DFT results

| Formula | Symmetry | Case | Method | Remark | Result |
|---|---|---|---|---|---|
| orthorhombic Cs2PbO3 | Cmcm, No. 63 | holes | r²SCAN with spin–orbit coupling | The holes are so heavy that they may hop rather than move in bands, which the calculation assumes | thermoelectric power at 300 K and a carrier density of 1e+18 cm⁻³ 741 uV/K; thermoelectric power at 300 K and a carrier density of 1e+19 cm⁻³ 543 uV/K; thermoelectric power at 300 K and a carrier density of 1e+20 cm⁻³ 345 uV/K; thermoelectric power at 300 K and a carrier density of 1e+21 cm⁻³ 152 uV/K |
| trigonal MoW3S7Se | P3m1, No. 156 | - | GFN1-xTB (tight binding) | doubtful: it relaxed to a cell whose proportions differ from the given one's by over 8% | atomic volume 17 A^3/atom |
| michenerite (PdBiTe) | - | - | DFT-r2SCAN | - | formation energy per atom -0.4 eV atom⁻¹ |
| monoclinic MnHfO4 | P2/c, No. 13 | - | r²SCAN+U | - | largest spin magnetic moment in an atom-centered sphere 2.54 μ_B |
| trigonal CaYIn | P3m1, No. 156 | - | DFT-r2SCAN | - | product of resistivity and electron mean free path along the least favourable axis 79.4 ×10⁻¹⁶ Ω m² |
| tetragonal Ca2CuAgMnO2S2 | I-4m2, No. 119 | - | PET-OMat-S (machine-learned potential) | - | atomic volume 16 A^3/atom |
| monoclinic Hf4NiAuP2 | Pm, No. 6 | - | DFT-r2SCAN | - | Drude plasma frequency 2.93 eV; square root of the mean-square Fermi velocity 3.17 ×10⁵ m/s; product of resistivity and mean free path 20.4 ×10⁻¹⁶ Ω m²; minimum plasma frequency 1.67 eV; plasma frequency along the direction where it is highest 4.34 eV; ρλ product along the best axis 9.87 ×10⁻¹⁶ Ω m² |
| Ti4O5(001) (I4/m) on top of W(100) (Im-3m) | - | - | r²SCAN+rVV10 | - | W_sep 4.21 J/m^2; shortest film–substrate distance 2.11 Å; CPD -2.17 eV |